Simulation summary

* Sn4As3 in R-3m: DFT (PBEsol) volume of the conventional unit cell (hexagonal axes, Z = 3) 517.3 Å³
* Pt3Zn3SnSb in Pmm2: DFT (PBE) volume of the conventional unit cell 139.5 Å³, number of atoms in the cell 8